Simulation summary

formula; space group; functional; maximum spin moment within an atomic sphere [μ_B]
Tl4CeBi3Se8; R-3m; r²SCAN+rVV10; 1.01